DFT-r2SCAN gives ordered Mg$_{0.5}$Zn$_{0.5}$S (Pmc2$_{1}$) an isochoric specific heat at 298 K of 0.576 J/(g K).